Computed values

calcite-type SrCO3 by BLYP => energy of formation -2.37 eV per atom [experiment: SrCO3 (strontianite, Pnma): formation enthalpy = -1218 kJ/mol (298 K)]
RbPbSmBr6 (space group P-31c) by r2SCAN+rVV10 => energy of formation -1.74 eV per atom
Sr3Mg4Pt4 (space group Immm) by DFT (r2SCAN) => energy of formation -0.79 eV per atom
D022 NbAl3 (space group I4/mmm) by hybrid DFT (HSE06) (remark: doubtful: it includes the strain energy of another functional's geometry) => energy of formation -0.52 eV per atom
Au8In3Sn (space group R3m) by DFT (PBEsol) => energy of formation -0.05 eV per atom
KBaCoF6 (space group F-43m) by r2SCAN+U => energy of formation -3.11 eV per atom
scheelite-type SrMoO4 by DFT (r2SCAN) => energy of formation -2.77 eV per atom [experiment: formation enthalpy = -1549.3 kJ/mol (tetragonal, 298 K)]
ZrSnGe (space group Cmcm) by DFT (r2SCAN) => energy of formation -0.43 eV per atom
Bi2MnF8 (space group C2/m) by r2SCAN+U => energy of formation -2.67 eV per atom
BaRh6Ge4 (space group P-6m2) by DFT (r2SCAN) => energy of formation -0.62 eV per atom
FrBePO4 (space group Pnma) by DFT (r2SCAN) => energy of formation -2.66 eV per atom
CaIn2I2Br2 (space group C2/m) by r2SCAN+rVV10 => energy of formation -1.21 eV per atom
TiTa6CrP8 (space group Cmm2) by DFT (PBEsol) => energy of formation -0.97 eV per atom
RbK3Na2Sb2 (space group P3m1) by r2SCAN-L => energy of formation -0.55 eV per atom
Zr6ON5 (space group C2/m) by DFT (r2SCAN) => energy of formation -2.06 eV per atom
La2PdPtGa2N2 (space group P21/m) by DFT (r2SCAN) => energy of formation -1.14 eV per atom
cubic perovskite CsSnCl3 by DFT (PBEsol) => energy of formation -1.49 eV per atom
BAl4Sb3As2 (space group R3m) by r2SCAN+SOC (remark: doubtful: it includes the strain energy of another functional's geometry) => energy of formation -0.07 eV per atom
Cd5S3SeTe (space group Imm2) by PET-OMAD-S (machine-learned potential) => energy of formation -0.55 eV per atom
V4CoOs3 (space group Im-3m) by DFT (PBEsol) => energy of formation -0.21 eV per atom
K2In2BiAs (space group P4/nmm) by r2SCAN+rVV10 => energy of formation -0.37 eV per atom
CuZn2SnSe4 (space group I-42m) by r2SCAN+rVV10 => energy of formation -0.50 eV per atom
SrCo2Si (space group R-3m) by DFT (r2SCAN) => energy of formation -0.28 eV per atom
Ni5OF8 (space group Immm) by r2SCAN+U => energy of formation -2.10 eV per atom